[r2SCAN] La6Mg5Ti5O24 (#2): density = 5.51 g/cm³, energy above the convex hull of competing phases = 58 meV atom⁻¹, cohesive energy = 6.52 eV/atom
[r2SCAN] LaTiCuSi (Cmmm), no spin: density = 5.67 g/cm³, cohesive energy = 4.78 eV/atom, density of states at the Fermi level = 0.953 per eV per atom
[r2SCAN] CaMgGe2 (C2/m): density = 3.89 g/cm³, energy above the convex hull of competing phases = 53 meV atom⁻¹, cohesive energy = 3.37 eV/atom, density of states at the Fermi level = 0.22 per eV per atom
[r2SCAN] Co2GaSn (#225): density = 9.50 g/cm³, energy above the convex hull of competing phases = 155 meV atom⁻¹, cohesive energy = 3.83 eV/atom, density of states at the Fermi level = 0.31 per eV per atom
[r2SCAN] barium orthoborate (#167): density = 4.98 g/cm³
[r2SCAN+D3(BJ)] Al2Se2S (#8): density = 3.738 g/cm³, mean nearest-neighbour (NN) spacing = 2.354 Å, lattice constant a = 19.18 Å, length of lattice vector b = 3.715 Å, c = 6.084 Å, conventional-cell β = 90.69 °
[r2SCAN] zinc-blende gallium mononitride (#216): density = 6.11 g/cm³, energy above the convex hull of competing phases = 7 meV atom⁻¹, cohesive energy = 4.46 eV/atom [observed: density 6.095 g/cm³ (zincblende); GaN (wurtzite, P63mc): cohesive energy 203 kcal/mol]
[r2SCAN] orthorhombic perovskite calcium iridate: density = 8.15 g/cm³, energy above the convex hull of competing phases = 39 meV atom⁻¹, cohesive energy = 5.41 eV/atom, density of states at the Fermi level = 0.32 per eV per atom
[r2SCAN] NbW3Mo6 (#38): density = 12.73 g/cm³, mean nearest-neighbour (NN) spacing = 2.735 Å, lattice constant a = 4.480 Å, length of lattice vector b = 4.483 Å, c = 15.85 Å, mean W–neighbor distance (8 nearest neighbors) = 2.746 Å
[r2SCAN] Hf2ZrGe2 (P4/mbm): density = 10.40 g/cm³, energy above the convex hull of competing phases = 28 meV atom⁻¹, cohesive energy = 6.05 eV/atom, density of states at the Fermi level = 0.68 per eV per atom
[r2SCAN] beta1-NiZn: density = 8.90 g/cm³, energy above the convex hull of competing phases = -50 meV atom⁻¹, cohesive energy = 3.29 eV/atom, density of states at the Fermi level = 0.27 per eV per atom
[PBEsol] SrTl (#221): density = 7.436 g/cm³, mean nearest-neighbour (NN) spacing = 3.486 Å, lattice constant a = 4.025 Å, mean bond length between the Tl site and its 8 nearest neighbours = 3.486 Å [observed: a = 4.032 Å (CsCl type (B2), X-ray diffraction)]
[r2SCAN+U] Mn3FeV2F12 (Cmm2): density = 3.96 g/cm³, energy above the convex hull of competing phases = 3 meV atom⁻¹
[r2SCANh] Cd8Ge7SiP16 (I-4), no spin: density = 4.52 g/cm³
[r2SCAN] Li4Mn4CN2S (Pnc2): density = 3.68 g/cm³, energy above the convex hull of competing phases = 98 meV atom⁻¹, cohesive energy = 3.89 eV/atom
[r2SCAN+rVV10] Pd2S3 (#59): density = 4.84 g/cm³, energy above the convex hull of competing phases = 88 meV atom⁻¹, cohesive energy = 3.91 eV/atom
[r2SCAN] CrSiPO (#129): density = 3.24 g/cm³
[r2SCAN] ScWMoB6 (#55): density = 7.62 g/cm³, energy above the convex hull of competing phases = 115 meV atom⁻¹, cohesive energy = 6.61 eV/atom, density of states at the Fermi level = 0.33 per eV per atom
[r2SCAN] LaMg6Ga2 (P4/mmm): density = 3.44 g/cm³, energy above the convex hull of competing phases = 4 meV atom⁻¹, cohesive energy = 2.49 eV/atom, density of states at the Fermi level = 0.35 per eV per atom
[r2SCAN] ordered CdGe0.5Si0.5AsP (#1): density = 4.82 g/cm³, energy above the convex hull of competing phases = 20 meV atom⁻¹, cohesive energy = 3.10 eV/atom
[r2SCAN] MnNi2Pd3 (#164): density = 10.01 g/cm³, cohesive energy = 4.30 eV/atom, density of states at the Fermi level = 0.601 per eV per atom
[PBEsol] CaAl2O4 (P21/c): density = 3.02 g/cm³, energy above the convex hull of competing phases = 42 meV atom⁻¹ [observed: density 2.98 g/cm³ (monoclinic, 298 K)]
[r2SCAN] HfCrC (#189): density = 11.5 g/cm³
[r2SCAN] La2PtO5 (#4): density = 8.51 g/cm³, energy above the convex hull of competing phases = 15 meV atom⁻¹, cohesive energy = 6.07 eV/atom